{"formula": "L10 VPt", "case": "uniaxial strain ε = -1% along [001]", "xc": "HSE06", "mean density of states in a window of roughly ±0.2 eV centred on E_F [states/eV per atom]": 0.418, "⟨v_F⟩ [10⁵ m/s]": 7.003, "strain-induced change in total energy [meV per atom]": 1.648, "uniaxial stress σ (positive in tension) [GPa]": -3.423}
{"formula": "SrIn6", "sg": "P4/nbm", "xc": "r2SCAN", "5s orbital population per In atom (occupied states)": 1.2, "barycentre of the filled part of the In 5s band referenced to the Fermi energy [eV]": -5.32, "5p orbital population per In atom (occupied states)": 2.1, "barycentre of the filled part of the In 5p band referenced to the Fermi energy [eV]": -2.88}
{"formula": "Ti8VSn2", "sg": "Immm, no. 71", "xc": "r2SCAN", "electronic density of states N(E_F) with SO coupling [per eV per atom]": 0.70}
{"formula": "Cu2AsSe2S", "sg": "Cmc2_1, no. 36", "xc": "r2SCAN", "average net Bader charge per Cu atom [e]": 0.50, "average net Bader charge per As atom [e]": 0.65, "average net Bader charge per Se atom [e]": -0.49, "average net Bader charge per S atom [e]": -0.69}
{"formula": "Ta2TiSiC4", "sg": "P3m1", "case": "P3m1 order with 40% unlike pairs", "xc": "PBEsol+DMFT", "maximum PM-phase persistent d-shell moment [Bohr magnetons]": 0.091, "largest instantaneous d-shell magnetic moment [Bohr magnetons]": 1.478, "m*/m_band": 1.040}
{"formula": "ordered Cd0.75Hg0.25S0.25Se0.75", "sg": "Pm, no. 6", "xc": "r2SCAN", "mean atomic volume [Å3/atom]": 28.2}
{"formula": "fassinaite (Pb2(CO3)(S2O3))", "xc": "r2SCAN", "elastic constant C11 [GPa]": 90.5, "elastic constant C12 [GPa]": 38.0, "elastic constant C13 [GPa]": 40.4, "elastic constant C22 [GPa]": 86.7, "elastic constant C23 [GPa]": 43.4, "elastic constant C33 [GPa]": 84.5}
{"formula": "Ba2MgPd4Ga3", "sg": "P-4m2", "xc": "r2SCAN", "unscreened free-carrier plasma energy ħω_p [eV]": 4.55, "smallest principal Drude plasma energy ħω_p [eV]": 3.85, "position of the lowest plasmon resonance [eV]": 10.84, "plasmonic figure of merit −ε′/ε″ at 633 nm": 0.78, "solar-weighted absorptance of an optically thick sample [%]": 34, "luminous transmittance of a 10 nm thick film [%]": 39}
{"formula": "tin telluride", "sg": "Pm-3m, no. 221", "xc": "r2SCAN+rVV10", "magnetic moment [μB/atom]": 0.00}
{"formula": "CaP4", "sg": "P2_1/c, no. 14", "xc": "r2SCAN shifted to the HSE06 gap", "calculated absorption onset relative to the band gap [eV]": 0.71, "optical absorption edge at 10 μm⁻¹ (direct transitions only) [eV]": 2.69, "direct optical absorption coefficient α at λ = 589 nm [per μm]": 2.2, "theoretical maximum power conversion efficiency of a 0.5 μm thick solar cell from direct absorption [%]": 13.4}
{"formula": "Hf2GeSb3", "sg": "P-4m2, no. 115", "xc": "r2SCAN", "imaginary part of the interband dielectric function at 3 eV": 19, "imaginary part of the interband dielectric function at 5 eV": 14}
{"formula": "La2NiAu2", "sg": "C2/m, no. 12", "xc": "r2SCAN", "lightness (L*)": 78, "CIELAB a* (+ red, − green)": 2, "b* coordinate in CIELAB colour space": 2, "CIELAB chroma C*": 2}
{"formula": "LaZn4In", "sg": "Cmmm, no. 65", "xc": "HSE06", "min. optical phonon freq. at Γ (imag. as negative) [cm^-1]": 57.96}
{"formula": "AuInO2", "sg": "R-3m", "xc": "WC", "mean atomic volume [Å3/atom]": 14.9}
{"formula": "MgTaNbO6", "sg": "P2_12_12, no. 18", "case": "300 K", "xc": "r2SCAN", "phonon frequency below which 50% of the heat is carried for a grain size of 100 nm [cm^-1]": 72, "phonon frequency below which 90% of the heat is carried for a grain size of 100 nm [cm^-1]": 251}
{"formula": "La18.18O63.64Si18.18 glass", "case": "substitutional Y on the La site, site-averaged", "xc": "r2SCAN", "remark": "the same calculation in HSE06 failed its lab check; a learned potential made the glass", "(+/0) thermodynamic transition level above the valence band edge [eV]": 0.17, "(0/-) thermodynamic transition level above the valence band edge [eV]": 4.45}